crystal	symmetry	functional	remark	total magnetic moment per formula unit [μB]
rhombohedral TiAlLaSrO6	R3, rhombohedral	r2SCAN	-	0.00
trigonal MnTa2S2Se4	P3m1, trigonal	rev-vdW-DF2	another spin order may be lower	2.42